Simulation summary

Formula  Symmetry  Method  Result
ZnSiPAs  Cc  r²SCAN  unit cell volume (16 atoms) 321.7 Å³
W  Fd-3m  BEEF-vdW  cell volume V (24 atoms) 405.1 Å³
As4SOSe4  Cm  HSE06+D3(BJ)  unit cell volume (Z = 2) 427.8 Å³
AlGa2BAs4  Pm  MACE-MPA-0 (machine-learned potential)  cell volume 169.8 Å³; number of atoms in the cell 8; volume per atom 21.22 Å³
NbC  P-6m2  GGA-PBE  conventional cell volume 23.28 Å³; number of formula units Z 1
Ga2NAs  P3m1  PET-OMAD-S (machine-learned potential)  volume of the unit cell 66.63 Å³; number of formula units Z 1
Hf4CN  I-4m2  GGA-PBEsol  unit-cell volume 187.9 Å³; number of formula units Z 2
InIrRhZr  I-4m2  r²SCAN  volume of the conventional unit cell (Z = 2) 135.9 Å³
Al3In2Sb5  Imm2  GGA-PBEsol  unit cell volume 623.5 Å³; number of formula units Z 2
spinel Cr2HgS4  -  GGA-PBEsol  unit cell volume (Z = 8) 1051 Å³
Ti4Zr4Bi3Sb  Amm2  SOGGA  volume of the unit cell 505.1 Å³; number of formula units Z 2
NiCo2S4  Fd-3m  r²SCAN  volume of the conventional unit cell 804.2 Å³; number of formula units Z 8; volume per atom 14.36 Å³
Ga2TeSe  P63mc  r²SCAN+rVV10  unit cell volume 219.9 Å³; number of formula units Z 2
Ga2Co3Ge2  Immm  r²SCAN+rVV10  unit-cell volume (14 atoms) 178.5 Å³
litharge (PbO)  -  LDA  unit-cell volume (4 atoms) 75.19 Å³
Al2Cu3Sr  P6/mmm  PBEsol+D3(BJ)  cell volume V 96.23 Å³; number of atoms in the cell 6
HgBa2Ge  Fm-3m  r²SCAN  volume of the unit cell (Z = 4) 549.6 Å³
TiZrHf2S8  P-42m  LDA  volume of the unit cell 227.1 Å³; number of formula units Z 1
TaI3Br  C2/m  LDA  unit cell volume 621.7 Å³; number of atoms in the cell 20; volume per atom 31.09 Å³
GaNb3  Pm-3m  GGA-PBE  conventional cell volume 69.95 Å³; number of formula units Z 1
Ag2ZnSnSe3S  Cm  r²SCAN0  unit cell volume (Z = 2) 404.6 Å³; volume per atom 25.29 Å³
Al2YLaO6  R32  MACE-MPA-0 (machine-learned potential)  volume of the unit cell (hexagonal axes, 30 atoms) 324.5 Å³
Si2GeC  P-4m2  GGA-PBE  volume of the conventional unit cell 61.74 Å³; number of atoms in the cell 4
La2Cu3Ga5  P-4m2  r²SCAN  unit-cell volume 187.5 Å³; number of atoms in the cell 10